DFT results

According to r2SCAN meta-GGA, Ca2Co2RuGe5 (No. 72) has a volume of the unit cell of 668.8 Å³ and a number of atoms in the cell of 40.
At the r2SCAN meta-GGA level, CsRbKSb (No. 216) shows a unit cell volume of 679.9 Å³ and a number of formula units Z of 4.
At the rev-vdW-DF2 level, CrSe2 (No. 205) shows a volume of the unit cell of 221.1 Å³ and a number of atoms in the cell of 12.
At the r2SCAN+rVV10 level, monoclinic WO3 (No. 14) shows a unit-cell volume (32 atoms) of 410.6 Å³.
At the HISS+SOC level, alpha-GeTe (No. 160) shows a unit-cell volume (hexagonal axes) of 167.2 Å³, a number of atoms in the cell of 6 and a volume per atom of 27.87 Å³.
According to HSE06 hybrid DFT, MgC2 (C2/m) has a volume of the unit cell (12 atoms) of 145.2 Å³.
According to r2SCAN0, ferroelectric Sn2P2S6 (remark: it relaxed far from the starting structure) has a volume of the conventional unit cell (20 atoms) of 499.6 Å³ and a volume per atom of 24.98 Å³.
According to DFT (PBEsol), Pr2Pt2In (No. 127) has a unit-cell volume of 222.9 Å³, a number of formula units Z of 2 and a volume per atom of 22.29 Å³.
At the r2SCAN meta-GGA level, Fe2WTe4 (No. 121) shows a unit cell volume (Z = 2) of 423.6 Å³ and a volume per atom of 30.26 Å³.
At the r2SCAN meta-GGA level, Li3AgI4 (I-42m) shows a unit-cell volume (Z = 2) of 535.9 Å³.
According to r2SCAN+U, ZnNiZrO5 (No. 9) has a unit-cell volume of 331.2 Å³ and a number of formula units Z of 4.
According to DFT (PBEsol), ZrPdPtSi2 (No. 119) has a cell volume V (10 atoms) of 157.0 Å³ and a volume per atom of 15.70 Å³.